First-principles data

Task: estimate the HSE06 with spin-orbit coupling result for BaTa₂Se₄ [#25].
Answer: computed band gap E_g 0.75 eV

Task: estimate the DFT-r2SCAN result for the (211) surface of B2 MgAu [Pm-3m].
Answer: surface energy per unit area 1.03 J/m2

Task: estimate the HSE06 + spin-orbit coupling result for n-type carriers in ordered Hg₀.₅Cd₀.₅Se [#156].
Answer: thermopower S with 1e+18 carriers/cm³ at 300 K -138 uV/K and thermopower S with 1e+19 carriers/cm³ at 300 K -44 uV/K

Q: What does DFT-r2SCAN give for a randomly mixed alloy of YMgAl₁₋ₓInₓ (x = 0.238) [#189]?
A: The energy of mixing is 1.3 meV atom⁻¹, the interaction parameter Ω is 0.022 eV per shared site, the mass density is 3.70 g/cm3 and the V/V_Vegard − 1 is 0.0 %.